First-principles data

MgS<sub>2</sub> (space group Pnnm) | r²SCAN | cell volume: 116.6 Å³ | number of formula units Z: 2
MgZrN2 (space group I41/amd) | PET-MAD-S 1.6 (machine-learned potential) | cell volume: 183.0 Å³ | number of formula units Z: 4
Pt<sub>6</sub>Ni<sub>5</sub>P (space group Immm) | SevenNet-l3i5 (machine-learned potential) | cell volume (Z = 2): 325.5 Å³ | volume per atom: 13.56 Å³
Li<sub>2</sub>HgGeS<sub>2</sub>Se<sub>2</sub> (space group C2) | MS-PBEl | cell volume (Z = 2): 374.8 Å³
Sr<sub>4</sub>MnO<sub>5</sub> (space group Pmn2<sub>1</sub>) | r²SCAN | cell volume: 324.2 Å³ | number of formula units Z: 2
PbSb2O6-type SrSb<sub>2</sub>O<sub>6</sub> | r²SCAN | cell volume (9 atoms): 130.8 Å³ | volume per atom: 14.53 Å³
KZr<sub>2</sub>AsN<sub>2</sub> (space group P-3m1) | r²SCAN | cell volume: 103.2 Å³ | number of formula units Z: 1
CaAg4Al2 (space group I4/mmm) | r²SCAN | cell volume (14 atoms): 259.6 Å³